Simulation summary

Task: estimate the r²SCANh result for TlBaTiTaO₆ [R3m].
Answer: unit cell volume (hexagonal axes, Z = 3) 396.0 Å³ and volume per atom 13.20 Å³

Task: estimate the DFT-r2SCAN result for SrCo₄As₁₂ [Im-3].
Answer: conventional cell volume 579.4 Å³ and number of atoms in the cell 34

Task: estimate the PET-OMat-S (machine-learned potential) result for MoPt₅ [P-62m].
Answer: cell volume (6 atoms) 93.10 Å³

Q: What does rVV10 give for ruthenium(III) iodide [P-31m]?
A: The unit cell volume (Z = 2) is 263.2 Å³.

Task: estimate the DFT-PBE result for BaSrRuO₄ [I4mm].
Answer: conventional cell volume (Z = 2) 207.5 Å³ and volume per atom 14.82 Å³

Q: What does DFT-r2SCAN give for Nb₄VSi₃ [I4/mcm]?
A: The unit cell volume is 494.1 Å³ and the number of formula units Z is 4.

Q: What does PBE0 give for Zn8Ge8Te8SO47 [P1]?
A: The unit-cell volume is 794.2 Å³ and the number of atoms in the cell is 72.

Task: estimate the r²SCAN+rVV10 result for Nb₆CN₂ [P312].
Answer: volume of the conventional unit cell 122.0 Å³ and number of atoms in the cell 9

Q: What does r²SCAN+rVV10 give for LiHoS₂ [R-3m]?
A: The volume of the conventional unit cell (hexagonal axes) is 238.1 Å³ and the number of atoms in the cell is 12.

Task: estimate the DFT-PBEsol result for Ba₄Au₂CuAgAs₄ [Imm2].
Answer: conventional cell volume 625.0 Å³, number of atoms in the cell 24 and volume per atom 26.04 Å³

Task: estimate the MACE-MPA-0 (machine-learned potential) result for copper(II) tantalate [P-1] (remark: not the ground state).
Answer: cell volume V 116.0 Å³ and number of formula units Z 1

Task: estimate the PET-MAD-S 1.6 (machine-learned potential) result for GaSc4N5 [I4/m].
Answer: cell volume 219.7 Å³ and number of atoms in the cell 20

Task: estimate the DFT-r2SCAN result for Ba₂CuScO₄ [P4/mmm].
Answer: unit cell volume (Z = 1) 135.8 Å³

Task: estimate the PET-MAD-S 1.6 (machine-learned potential) result for Al₃P₂Sb [P-4m2].
Answer: conventional cell volume 278.9 Å³ and number of formula units Z 2

Task: estimate the r²SCAN+rVV10 result for C₁₂H₁₂N₄O₄Zn [P-1].
Answer: conventional cell volume 651.4 Å³, number of formula units Z 2 and volume per atom 9.870 Å³

Task: estimate the PET-MAD-S 1.6+D3(BJ) (machine-learned potential) result for CaZn₂S₂Te [P3m1].
Answer: cell volume 154.6 Å³, number of atoms in the cell 6 and volume per atom 25.77 Å³